Ti3In2Ga in Cmmm, No. 65 / r²SCAN / energy above hull: 47 meV/atom / cohesive energy: 3.94 eV/atom / states at Fermi level: 0.52 per eV per atom / unenhanced Sommerfeld coefficient: 7.44 mJ/(mol K²) / density: 6.85 g/cm³
LiHoCdP2 in P3m1, No. 156 / PET-OMat, harmonic, on a structure that the potential relaxed and DFT didn't / ratio of the lowest phonon gap's upper edge to its lower (1 if there is no gap) by a learned potential: 1.25 / zero-point energy by a learned potential: 36.9 meV per atom / vibrational entropy at 298 K by a learned potential: 157.5 J/(mol K)